{"compound": "La2FeCrO6", "space_group": "P21/c", "method": "r²SCAN+U", "cell volume V [Å³]": 240.4, "number of atoms in the cell": 20}
{"compound": "cubic Be2SiTa3", "space_group": "Fd-3m, #227", "method": "r²SCAN", "unit-cell volume (96 atoms) [Å³]": 1312, "volume per atom [Å³]": 13.67}
{"compound": "Mo4Ge3Si", "space_group": "R3", "method": "r²SCAN", "cell volume V (hexagonal axes, 24 atoms) [Å³]": 362.4}
{"compound": "monoclinic STl2", "space_group": "C2/m, #12", "method": "GGA-PBEsol", "volume of the conventional unit cell (12 atoms) [Å³]": 339.1}
{"compound": "rhombohedral Cl6Pb2RbTl", "space_group": "R3, #146", "method": "PET-MAD-S 1.6 (machine-learned potential)", "unit-cell volume (hexagonal axes) [Å³]": 1028, "number of atoms in the cell": 30}
{"compound": "tetragonal As2CdLi2Mg", "space_group": "P-4m2, #115", "method": "r²SCANh", "unit cell volume [Å³]": 119.8, "number of formula units Z": 1}
{"compound": "orthorhombic AlAsGa3P2Sb", "space_group": "Pmm2, #25", "method": "HSE", "unit-cell volume [Å³]": 183.8, "number of formula units Z": 1}
{"compound": "FeGe2S5", "space_group": "Ccc2", "method": "r²SCAN", "volume of the conventional unit cell [Å³]": 1081, "number of formula units Z": 4}
{"compound": "BaNiF6", "space_group": "R-3m", "method": "WC", "unit cell volume (hexagonal axes) [Å³]": 322.7, "number of formula units Z": 3, "volume per atom [Å³]": 13.45}
{"compound": "orthorhombic Co3Fe2Ni3", "space_group": "Pmmm, #47", "method": "r²SCAN", "unit cell volume [Å³]": 87.24, "number of atoms in the cell": 8}
{"compound": "orthorhombic PtSe3Y4", "space_group": "Cmcm, #63", "method": "optB86b-vdW", "conventional cell volume [Å³]": 745.3, "number of formula units Z": 4}
{"compound": "rhombohedral ClMg2P", "space_group": "R3m, #160", "method": "rev-vdW-DF2", "unit-cell volume (hexagonal axes) [Å³]": 314.3, "number of formula units Z": 3}
{"compound": "tetragonal Fe2Na2OSe2", "space_group": "I4/mmm, #139", "method": "HSE", "cell volume [Å³]": 250.3, "number of formula units Z": 2}
{"compound": "MoSiC2", "space_group": "P-4m2", "method": "MACE-MPA-0 (machine-learned potential)", "unit-cell volume (4 atoms) [Å³]": 46.21, "volume per atom [Å³]": 11.55}
{"compound": "Y2Cu2Ge", "space_group": "Cmmm", "method": "r²SCAN", "volume of the unit cell [Å³]": 196.2, "number of atoms in the cell": 10}
{"compound": "orthorhombic Nb2O7Sr2", "space_group": "Cmc2_1, #36", "method": "GGA-PBEsol", "unit-cell volume (Z = 4) [Å³]": 604.2}